Calculations on LiCu4Cd10Ga5S20 (P2, monoclinic) with DFT (r2SCAN) yield a cell volume V of 876.8 Å³ and a number of formula units Z of 1.
Calculations on farringtonite Mg3(PO4)2 (P21/c) with DFT (r2SCAN) yield a unit cell volume (26 atoms) of 318.0 Å³.
With HSEsol, we obtain for Ta2NbVN4 (Pmm2, orthorhombic) a unit cell volume (8 atoms) of 79.74 Å³ and a volume per atom of 9.968 Å³.
Calculations on Sc3NbO (Pm-3m) with DFT (r2SCAN) yield a unit-cell volume (Z = 1) of 86.69 Å³ and a volume per atom of 17.34 Å³.
Calculations on PbZn3SeSTe2 (Cm, monoclinic) with DFT (LDA) yield a unit cell volume (Z = 2) of 417.9 Å³.
With MACE-MPA-0 (machine-learned potential), we obtain for NaLi2AgI4 (I-42m, tetragonal) a unit cell volume of 599.1 Å³ and a number of atoms in the cell of 16.
With DFT (r2SCAN), we obtain for SrAuCu4 (P-6m2, hexagonal) a cell volume V of 101.8 Å³, a number of formula units Z of 1 and a volume per atom of 16.97 Å³.
With DFT-PBEsol, we obtain for Ti3V2Si3 (P6_3/mcm, hexagonal) a unit cell volume of 224.0 Å³, a number of formula units Z of 2 and a volume per atom of 14.00 Å³.